DFT results

| compound | symmetry | method | remark | result |
|---|---|---|---|---|
| SrTeF₆ | Fm-3m, No. 225 | WC | - | unit-cell volume 729.2 Å³; number of formula units Z 4 |
| intermetallic Ti₅NbFe₆ | Immm, No. 71 | GGA-PBEsol | - | unit-cell volume (24 atoms) 302.7 Å³ |
| ThHO | F-43m, No. 216 | r²SCAN+rVV10 | - | unit-cell volume 171.1 Å³; number of atoms in the cell 12 |
| mu-Nb₆Co₇ | - | GGA-PBEsol | - | unit-cell volume (hexagonal axes, Z = 3) 514.1 Å³ |
| bismuth vanadium telluride (BiVTe₄) | P-6m2, No. 187 | PBE+D3(BJ) | - | unit-cell volume 162.0 Å³; number of atoms in the cell 6; volume per atom 27.01 Å³ |
| cesium thorium iodide (CsTh₂I₅) | Pbcm, No. 57 | r²SCAN+rVV10 | - | unit-cell volume (32 atoms) 1295 Å³ |
| CdNbPt2 | P4/mmm | M06-SX | - | unit-cell volume (Z = 1) 67.08 Å³; volume per atom 16.77 Å³ |
| intermetallic Fe₂Mn | P-3m1, No. 164 | PET-OMat-S (machine-learned potential) | not the ground state | unit-cell volume (3 atoms) 32.96 Å³ |
| strontium nickel gallium germanide (Sr₂Ni₂GaGe) | P4mm, No. 99 | optB86b-vdW | - | unit-cell volume 132.1 Å³; number of formula units Z 1 |
| potassium sodium hydride (K₄NaH₅) | R-3m, No. 166 | r²SCAN | - | unit-cell volume (hexagonal axes, 30 atoms) 622.5 Å³ |
| CaEu₂H₅Br | R3m, No. 160 | r²SCAN | - | unit-cell volume (hexagonal axes) 420.4 Å³; number of atoms in the cell 27 |
| SiSn | P-3m1, No. 164 | PET-OMAD-S (machine-learned potential) | - | unit-cell volume (4 atoms) 105.9 Å³ |